DFT results

CsAgPSe3 in P21/c was studied in r²SCAN+rVV10, where its isochoric specific heat at 298 K equals 0.274 J/(g K).
Within r²SCAN+rVV10, HfZr3S8 (hafnium zirconium sulfide) in R-3m is found to have an isochoric specific heat at 298 K of 0.381 J/(g K).
Within r²SCAN+rVV10, BaCa3Se4 (barium calcium selenide) in P4/mmm is found to have an isochoric specific heat at 298 K of 0.335 J/(g K).
Within DFT-r2SCAN, LiScF4 in I41/a is found to have an isochoric specific heat at 298 K of 0.943 J/(g K).
Gd3CuGeS7 in P63 was studied in DFT-r2SCAN, where its isochoric specific heat at 298 K equals 0.327 J/(g K).
Within DFT-r2SCAN, LiAg2VO4 (lithium silver vanadium oxide) in I-4 is found to have an isochoric specific heat at 298 K of 0.463 J/(g K).
Within DFT-r2SCAN, SrAlO(BO3) in Pccn is found to have an isochoric specific heat at 298 K of 0.598 J/(g K).
Within DFT-r2SCAN, InGaTeO6 in P-31c is found to have an isochoric specific heat at 298 K of 0.399 J/(g K).
Within r²SCAN+rVV10, YOCl in R-3m is found to have an isochoric specific heat at 298 K of 0.455 J/(g K).
ZnInF5 (zinc indium fluoride) in C2/c was studied in DFT-r2SCAN, where its isochoric specific heat at 298 K equals 0.546 J/(g K).
Within r²SCAN+U, SrV2(P2O7)2 in P-1 is found to have an isochoric specific heat at 298 K of 0.623 J/(g K).
Within r²SCAN+rVV10, the Sr-Ca-Bi compound SrCa2Bi2 in P-3m1 is found to have an isochoric specific heat at 298 K of 0.207 J/(g K).
Within DFT-r2SCAN, Al2CO in P-4m2 is found to have an isochoric specific heat at 298 K of 0.800 J/(g K).
Within DFT-r2SCAN, Al4GeO8 in C2/m is found to have an isochoric specific heat at 298 K of 0.675 J/(g K).
Within r²SCAN+rVV10, InTeBr in P21/c is found to have an isochoric specific heat at 298 K of 0.226 J/(g K).
Sr5N2Se2 in C2/m was studied in r²SCAN+rVV10, where its isochoric specific heat at 298 K equals 0.337 J/(g K).